With r2SCAN, we obtain for Co₅ZnB₂ (space group I4/mcm) (remark: the magnetic order is undecided) a total magnetic moment of 5.7 μB/formula unit.
With HSE06, we obtain for LuGeO₃Cl (space group C2/m) a total magnetic moment of 0.00 μB/formula unit.
With HSE06, we obtain for Zn3As2 (space group P42/nmc) a total magnetic moment of 0.00 μB/formula unit.
Calculations on Li2SnSe3 (space group Cmc21) with r2SCAN+rVV10 yield a total magnetic moment of 0.00 μB/formula unit.
Calculations on BeRh₂O₄ (space group Fd-3m) with r2SCAN yield a total magnetic moment of 0.00 μB/formula unit.
Calculations on GdIn₃ (space group Pm-3m) with PBE0 (remark: in its own antiferromagnetic order) yield a total magnetic moment of 0.00 μB/formula unit.
With r2SCAN, we obtain for MnFe3 (space group Pm-3m) a total magnetic moment of 2.89 μB/formula unit.
Calculations on TlMnPaSe₄ (space group P2₁/m) with r2SCAN+rVV10 yield a total magnetic moment of 0.00 μB/formula unit.
With optB88-vdW, we obtain for MoN₂F₄ (space group P-1) (remark: other calculations of this phase find no net moment) a total magnetic moment of 2.00 μB/formula unit.
Calculations on BaLu₂S₄ (space group Cmcm) with r2SCAN+rVV10 yield a total magnetic moment of 0.00 μB/formula unit.
Calculations on Fe17O18 (space group P-1) with r2SCAN+U+rVV10 yield a total magnetic moment of 0.00 μB/formula unit.
Calculations on NiFBr (space group P2₁/m) with r2SCAN (remark: another spin order may be lower) yield a total magnetic moment of 2.00 μB/formula unit.